Simulation summary

Task: estimate the HSE06 result for Mg6TeS5 in C2/m.
Answer: magnetic moment 0.00 μB per formula unit

Task: estimate the r²SCAN+U result for K2NiMnCl6 in #123.
Answer: net moment 0.00 μB per formula unit

Q: What does HSE06 give for MnPtCo4 in #65 (remark: another spin order may be lower)?
A: The net magnetic moment per formula unit is 12.52 μB.

Q: What does r²SCAN+SOC give for PrMnSi in #129 (remark: 4f moments left out; other calculations of this phase find no net moment)?
A: The net magnetic moment is 1.84 μB/formula unit.

Q: What does r²SCAN give for LuMg2TaN4 in P4122?
A: The total spin moment is 0.00 μB per formula unit.

Q: What does r²SCAN give for SLAO in #137?
A: The magnetic moment is 0.00 μB/formula unit.

Task: estimate the PBE result for MnPtPd2Fe4 in Pmmm (remark: another spin order may be lower).
Answer: magnetic moment 15.98 μB per formula unit

Q: What does r²SCAN give for magnesium bismuthate in #60?
A: The net moment per formula unit is 0.00 μB.

Q: What does HISS give for V4CoSe8 in #12 (remark: another spin order may be lower)?
A: The total spin moment is 7.08 μB/formula unit.

Task: estimate the r²SCAN result for alpha-zinc diphosphide in #96.
Answer: total spin moment per formula unit 0.00 μB

Task: estimate the LDA result for Co2GaGe in #225.
Answer: total magnetic moment 0.99 μB per formula unit

Q: What does r²SCAN give for HoIrSb in #189 (remark: 4f moments left out)?
A: The total magnetic moment is 0.00 μB/formula unit.

Task: estimate the r²SCAN result for Hf2WMn3 in #166.
Answer: total magnetic moment 3.71 μB per formula unit

Q: What does r²SCAN+rVV10 give for Ba6P2N in #14?
A: The net moment is 1.00 μB/formula unit.

Task: estimate the r²SCAN result for Mn5FeSn2 in #38 (remark: another spin order may be lower).
Answer: total spin moment 17.56 μB/formula unit

Task: estimate the r²SCAN result for Np3P4 in #220.
Answer: magnetic moment 9.00 μB per formula unit

Task: estimate the r²SCAN result for NaHfOsH6 in #216.
Answer: net moment per formula unit 0.81 μB

Task: estimate the PBEsol result for LaFeGeH in #129.
Answer: net magnetic moment 0.00 μB per formula unit

Task: estimate the r²SCAN result for Mg5TiSn2 in #21 (remark: another spin order may be lower).
Answer: magnetic moment 1.63 μB per formula unit

Q: What does LDA give for cubic SrRuO3 in Pm-3m?
A: The magnetic moment is 0.93 μB/formula unit.

Task: estimate the r²SCAN result for LiCaMgSiN3 in #12.
Answer: net moment per formula unit 0.00 μB

Task: estimate the PBEsol result for Cs2MoOCl5 in #107 (remark: another spin order may be lower).
Answer: total magnetic moment 1.00 μB/formula unit

Q: What does r²SCAN+rVV10 give for KLi2Sb in #225?
A: The magnetic moment per formula unit is 0.00 μB.

Q: What does r²SCAN give for Eu(ClO4)3 in P63/m?
A: The total magnetic moment per formula unit is 6.00 μB.

Task: estimate the r²SCAN result for potassium lutetium tetrafluoride in #63.
Answer: net moment per formula unit 0.00 μB

Task: estimate the r²SCAN+rVV10 result for In4Ge4O13F in Imm2.
Answer: net moment 0.00 μB per formula unit

Task: estimate the r²SCAN+U result for CdMnSnO4 in #91.
Answer: magnetic moment 0.00 μB/formula unit

Q: What does r²SCAN give for Ni2TiS4 in Imma?
A: The total spin moment per formula unit is 0.04 μB.

Task: estimate the r²SCAN+rVV10 result for BiSbTe in #156.
Answer: total spin moment per formula unit 0.00 μB

Q: What does r²SCAN give for SnSe in P41212?
A: The total magnetic moment per formula unit is 0.00 μB.

Task: estimate the PBE+U result for K6Mn7O14 in #148 (remark: another spin order may be lower).
Answer: total spin moment 27.0 μB/formula unit

Task: estimate the PBEsol result for Mn2GaAlSn2 in P4mm (remark: another spin order may be lower).
Answer: net moment 4.21 μB/formula unit